Simulation summary

1. alpha-calcium borohydride (Fddd): r²SCAN mean electron effective mass 0.67 m_e
2. C18H10Se4 (P-1): r2SCAN+D3(BJ) mean electron effective mass 0.64 m_e